At the r2SCAN+rVV10 shifted to the HSE06 gap level, AuN2Te [P-1] shows a calculated optical absorption onset relative to E_g of 0.46 eV, a photon energy at which the direct absorption coefficient reaches 10 μm⁻¹ of 1.94 eV and an ideal solar conversion efficiency of a 0.5 micron thick PV cell without phonon-assisted absorption of 17.2 %.
According to r2SCAN+rVV10, PuNp2Rb2Se6 [C2/m] has a Np-6d N(E_F) per eV per Np atom of 0.054, a Np-5f N(E_F) per eV per Np atom of 0.51, a Pu-6d N(E_F) per eV per Pu atom of 0.039, a Pu-5f N(E_F) per eV per Pu atom of 1.08 and a Se-4p N(E_F) per eV per Se atom of 0.081.
At the r²SCAN level, the 193Ir Mössbauer spectrum of ScVIr2Sb2 [Pmn21] shows an average isomer shift relative to Ir metal of 0.49 mm/s.
At the r²SCAN level, In2CdCu2Se5 [Cm] (under biaxial strain of -0.8% in the (001) plane) shows a calculated energy band gap of 0.00 eV.
According to r2SCAN+rVV10 shifted to the HSE06 gap, UTe2Br2 [P-1] has a refractive index at 589 nm nearly normal to the ac plane of 2.51, a principal refractive index at 589 nm (axis inclined 5° to c) of 2.83 and a n (λ = 589 nm, E at 22° to a) of 3.20.
At the r²SCAN level, Sr2IrPtAl4 [Amm2] shows a per-atom electron population of the occupied Ir(5d) states of 8.4, an occupied Ir 5d band center relative to the Fermi level of -2.81 eV, a per-atom electron population of the occupied Pt(5d) states of 9.1, an occupied Pt 5d band center relative to the Fermi level of -3.98 eV, a per-atom electron population of the occupied Al(3p) states of 2.4 and an occupied Al 3p band center relative to the Fermi level of -2.91 eV.
According to r2SCAN+rVV10, C11H13N5O5 [P1] has an electron effective mass m_n* (density of states) of 5.4 m0, an electron effective density of states (Nc) at 300 K of 3.2e+20 cm⁻³, an energy separation to the next conduction band of 0.26 eV, an effective hole mass of 5.3 m0, a m_dh* of 4.9 m0 and a 300 K effective density of valence-band states N_V of 2.7e+20 cm⁻³.
According to r²SCAN, Ga3Sm5 [P4/ncc] has a total magnetization excluding 4f moments of 0.25 μB per formula unit, a non-4f contribution to the magnetisation of 0.014 T and a percentage spin polarisation at E_F without 4f moments of -3.
According to r²SCAN, Nb3Ti3Zr [P21/m] has an electronic density of states at the Fermi level N(E_F) of 1.28 per eV per atom.
At the r²SCAN level, InZr [P4/mmm] shows a heat of formation of -0.43 eV/atom.
According to r2SCAN+rVV10, the (111) surface of SrBa3S4 [P4/mmm] (terminated by a half layer of BaS, with BaS and SrS beneath, from the bulk band edges) has a CBM depth below vacuum of 2.10 eV.
According to r2SCAN+SOC, Fr2FeTe2 [Ibam] has a Fe orbital moment for magnetization along the c axis of 0.089 μB, a Te orbital moment for magnetization along the c axis of 0.002 μB, an orbital moment per Fe atom (M ∥ a) of 0.088 μB and an orbital moment per Te atom (M ∥ a) of 0.002 μB.
At the r²SCAN level, Au3Mg2Ca3 [P63/mcm] shows a CIE 1976 lightness of 86, a CIE a* of -1, a colour coordinate b* of 1 and a metric chroma C*_ab of 1.
According to r2SCAN+rVV10, Rb3CmBr6 [P21/c] has a per-atom electron population of the occupied Rb(4p) states of 6.0, a normalized first moment of the occupied Rb 4p projected density of states about the VBM of -9.11 eV, a per-atom curium 6d orbital population (occupied states) of 1.8, a per-atom curium 5f orbital population (occupied states) of 7.1, an ε_5f − E_VBM (Cm, occupied states) of -1.62 eV and a per-atom electron population of the occupied Br(4p) states of 5.6.
According to r2SCAN+rVV10, C16H22La2O14P4 [P-1] has a 44 component of the elastic stiffness tensor in Voigt notation of 14.4 GPa, a 55 component of the elastic stiffness tensor in Voigt notation of 18.4 GPa, a 66 component of the elastic stiffness tensor in Voigt notation of 16.2 GPa, a 14 component of the elastic stiffness tensor in Voigt notation of 2.6 GPa, a 15 component of the elastic stiffness tensor in Voigt notation of -3.9 GPa and a 16 component of the elastic stiffness tensor in Voigt notation of -3.6 GPa.
According to r2SCAN+U, Fe2MnF6 [P42/mnm] has a per-atom electron population of the occupied Mn(3d) states of 5.1, a normalized first moment of the occupied Mn 3d projected density of states about the VBM of -2.60 eV, a per-atom electron population of the occupied Fe(3d) states of 6.1, a normalized first moment of the occupied Fe 3d projected density of states about the VBM of -3.29 eV, a per-atom electron population of the occupied F(2p) states of 5.7 and a normalized first moment of the occupied F 2p projected density of states about the VBM of -5.43 eV.
At the r2SCAN+rVV10+SOC level, Zn4Cu4ScYSr2 [C2/m] (at the lattice parameters of Sr2YScAu4Zn4) shows a D(E) averaged from about 0.4 eV below to about 0.4 eV above E_F of 0.727 states/eV per atom.
At the r²SCAN level, Hf2AlN [R-3m] shows an average Bader volume of Hf of 14.4 Å^3, an average Bader volume of Al of 22.4 Å^3 and an average Bader volume of N of 11.6 Å^3.
At the r²SCAN level, CuRh5Fe4 [P4/mmm] shows a magnetic polarization J of 1.62 T and a spin polarization ratio at the Fermi level of -54 %.
According to r2SCAN+rVV10, Np2MnK3Te6 [C2/m] has a N(E_F) including spin-orbit coupling of 0.20 per eV per atom.
At the r²SCAN level, VUTlO6 [C2] shows a hole effective mass m_h* at 20° from the (001) normal of 2.0 m0, a b-axis hole effective mass of 3.4 m0 and a hole effective mass at 20 degrees from the crystallographic a direction of 5.5 m0.
According to r²SCAN, Sn6S5 [C2/m] (-1.6% uniaxial strain along [001]) has a D(E) averaged from about 0.4 eV below to about 0.4 eV above E_F of 0.256 states/eV per atom, a strain energy per atom of 0.629 meV per atom and a σ (uniaxial, tension positive) of -0.507 GPa.
At the r2SCAN+rVV10 with HSE06 band edges level, an O vacancy defect (Vac_O) in C6H3Cl2OTl [P21/c] shows a no. of unpaired e⁻ (charge +1) of 1, a no. of unpaired e⁻ (charge 0) of 0.00 and a no. of unpaired e⁻ (charge -1) of 1.
At the r2SCAN+rVV10 level, C20H32Cl9In3P4 [P1] shows a volume per atom of 13.7 Å³/atom.
According to PBEsol, Mo2V5Ti [I4/mmm] has a volume per atom of 13.9 Å³/atom.
According to r²SCAN, the (10-14) surface of Ti3N2 [R-3c] has a surface energy per unit area of 2.49 J m⁻².
At the r²SCAN level, half-Heusler PbPtHf [F-43m] (remark: without LO-TO splitting) shows a highest optical phonon frequency at Γ of 153 cm-1.
According to RPBE, the (0001) surface of AlZr4N2 [P63/mmc] (slab: large) has an E_ads(O) from RPBE of -3.148 eV.
At the r²SCAN level, Sn2Y2La2O [I4/mmm] shows a nearest-neighbour Y–O distance of 2.33 angstrom, a nearest-neighbour La–O distance of 3.08 angstrom and a nearest-neighbour Y–Sn distance of 3.25 angstrom.
At the r2SCAN+rVV10 shifted to the HSE06 gap level, Bi3Sr6P [P21/c] shows a calculated optical absorption onset relative to E_g of 0.20 eV, a photon energy at which the direct absorption coefficient reaches 10 μm⁻¹ of 1.79 eV, a 589 nm absorption coefficient due to k-conserving transitions of 22 per μm and an ideal solar conversion efficiency of a 0.5 micron thick PV cell without phonon-assisted absorption of 23.8 %.
According to r²SCAN, Al5RhRu4 [P4/mmm] has a nearest-neighbour Ru–Al distance of 2.56 angstrom and a nearest-neighbour Rh–Al distance of 2.60 angstrom.
According to r²SCAN, Ti2TaGaC2 [P63/mmc] has an occupied Ga 4p band center relative to the Fermi level of -2.58 eV, a per-atom electron population of the occupied C(2p) states of 3.3 and an occupied C 2p band center relative to the Fermi level of -4.26 eV.